First-principles data

formula & theory & remark & result & experimental value \\
\hline
α-rhombohedral B & r2SCAN shifted to the HSE06 gap & - & refractive index at 589 nm (across c) 3.26; refractive index at 589 nm (along c) 2.82 & B (phase not stated): refractive index = 3.1 (at 2000 nm, crystalline); B (β-B, R-3m): refractive index = 3.2 (at 1000 nm) \\
cubic Si(110)/cubic GaP(110) heterojunction & HSE06 & this method missed its lab check & conduction offset (film less substrate) -0.70 eV & the interface of Si with GaP: conduction band offset = 0.33 eV (in size, (110) face, amorphous or crystalline Si on GaP(110), photoemission) \\